Simulation summary

MgB12 [Fm-3m] was studied in r2SCAN+SOC, where its r2SCAN band gap with spin-orbit coupling equals 0.55 eV.
Ca2GeTe4 [#62] was studied in r2SCAN+SOC, where its r2SCAN band gap with spin-orbit coupling equals 0.85 eV.
AcCl8KPb2 [#47] was studied in r2SCAN+SOC, where its r2SCAN band gap with spin-orbit coupling equals 3.33 eV.
Within r2SCAN+SOC, RbAlW2O8 (rubidium aluminum tungstate) [#164] is found to have a r2SCAN band gap with spin-orbit coupling of 5.17 eV.
C8H6ClNO4 [#2] was studied in r2SCAN+SOC, where its r2SCAN band gap with spin-orbit coupling equals 3.11 eV.
Within r2SCAN+SOC, Br4CsNa2Rb [#10] is found to have a r2SCAN band gap with spin-orbit coupling of 4.58 eV.